Calculations on La5AsS5 [C2/m, monoclinic] with r²SCAN+rVV10 yield an unscreened plasma energy of the conduction electrons of 3.28 eV, a minimum Drude plasma frequency over polarization directions of 2.75 eV, an energy of the lowest plasmon mode of 1.44 eV, an extent of the optically clear region above the plasmon energy of 0.76 eV, a solar absorptance of an opaque sample of 68 % and a visible transmittance T_vis at a film thickness of 10 nm of 81 %. Calculations on intermetallic V2WIr3 [P4/mmm, tetragonal] with r2SCAN meta-GGA yield an unscreened plasma energy of the conduction electrons of 6.78 eV, a minimum Drude plasma frequency over polarization directions of 5.92 eV, a solar absorptance of an opaque sample of 37 %, a visible transmittance T_vis at a film thickness of 10 nm of 11 %, a spectral width of the hyperbolic regime of 0.00 eV and a mean interband ε″ (800–2500 nm) of 23. With r2SCAN meta-GGA, we obtain for Sr2PdIn2 [C2/m] an unscreened plasma energy of the conduction electrons of 3.34 eV, a minimum Drude plasma frequency over polarization directions of 1.83 eV, an energy of the lowest plasmon mode of 10.39 eV, a plasmonic figure of merit −ε′/ε″ at 633 nm of 0.58, a solar absorptance of an opaque sample of 37 % and a visible transmittance T_vis at a film thickness of 10 nm of 38 %. With r2SCAN meta-GGA, we obtain for Ti6Sb2N [P-3m1, trigonal] an unscreened plasma energy of the conduction electrons of 2.47 eV, a minimum Drude plasma frequency over polarization directions of 2.41 eV, an energy of the lowest plasmon mode of 18.01 eV, a plasmonic figure of merit −ε′/ε″ at 633 nm of 0.18, a solar absorptance of an opaque sample of 44 % and a visible transmittance T_vis at a film thickness of 10 nm of 30 %. With r2SCAN meta-GGA, we obtain for intermetallic Ti4Nb4Zn [I4/mmm, tetragonal] an unscreened plasma energy of the conduction electrons of 4.08 eV, a minimum Drude plasma frequency over polarization directions of 3.17 eV, an energy of the lowest plasmon mode of 18.91 eV, a plasmonic figure of merit −ε′/ε″ at 633 nm of 0.26, a solar absorptance of an opaque sample of 34 % and a visible transmittance T_vis at a film thickness of 10 nm of 19 %. Calculations on Sr2Pd4Ge3Bi [P-4m2, tetragonal] with r2SCAN meta-GGA yield an unscreened plasma energy of the conduction electrons of 4.68 eV, a minimum Drude plasma frequency over polarization directions of 2.34 eV, an energy of the lowest plasmon mode of 12.22 eV, a plasmonic figure of merit −ε′/ε″ at 633 nm of 0.87, a solar absorptance of an opaque sample of 34 % and a visible transmittance T_vis at a film thickness of 10 nm of 44 %. Calculations on the yttrium cobalt arsenide YCo2As2 [P4/nmm, tetragonal] with r2SCAN meta-GGA yield an unscreened plasma energy of the conduction electrons of 4.04 eV, a minimum Drude plasma frequency over polarization directions of 2.67 eV, an energy of the lowest plasmon mode of 18.70 eV, a solar absorptance of an opaque sample of 49 %, a visible transmittance T_vis at a film thickness of 10 nm of 30 % and a spectral width of the hyperbolic regime of 0.00 eV. Calculations on ordered Mg2NiGa0.5Al0.5 [P-6m2, hexagonal] with r2SCAN meta-GGA yield an unscreened plasma energy of the conduction electrons of 5.35 eV, a minimum Drude plasma frequency over polarization directions of 2.81 eV, an energy of the lowest plasmon mode of 13.89 eV, a plasmonic figure of merit −ε′/ε″ at 633 nm of 0.18, a solar absorptance of an opaque sample of 38 % and a visible transmittance T_vis at a film thickness of 10 nm of 24 %. Calculations on intermetallic Nb2Pd [Fmmm, orthorhombic] with r2SCAN meta-GGA yield an unscreened plasma energy of the conduction electrons of 5.97 eV, a minimum Drude plasma frequency over polarization directions of 5.22 eV, an energy of the lowest plasmon mode of 11.14 eV, a plasmonic figure of merit −ε′/ε″ at 633 nm of 0.32, a solar absorptance of an opaque sample of 34 % and a visible transmittance T_vis at a film thickness of 10 nm of 16 %. Calculations on the platinum gallium oxide PtGaO2 [R-3m, rhombohedral] with r2SCAN meta-GGA yield an unscreened plasma energy of the conduction electrons of 4.54 eV, a minimum Drude plasma frequency over polarization directions of 0.49 eV, an energy of the lowest plasmon mode of 4.80 eV, an extent of the optically clear region above the plasmon energy of 0.00 eV, a solar absorptance of an opaque sample of 55 % and a visible transmittance T_vis at a film thickness of 10 nm of 66 %. With r2SCAN meta-GGA, we obtain for intermetallic CaYPd2 [P4/mmm, tetragonal] an unscreened plasma energy of the conduction electrons of 5.48 eV, a minimum Drude plasma frequency over polarization directions of 5.41 eV, an energy of the lowest plasmon mode of 10.02 eV, a plasmonic figure of merit −ε′/ε″ at 633 nm of 1.1, a solar absorptance of an opaque sample of 36 % and a visible transmittance T_vis at a film thickness of 10 nm of 48 %. Calculations on ZrCuIn [P-62m] with r2SCAN meta-GGA yield an unscreened plasma energy of the conduction electrons of 1.48 eV, a minimum Drude plasma frequency over polarization directions of 1.37 eV, an energy of the lowest plasmon mode of 14.09 eV, a solar absorptance of an opaque sample of 45 %, a visible transmittance T_vis at a film thickness of 10 nm of 22 % and a spectral width of the hyperbolic regime of 0.00 eV.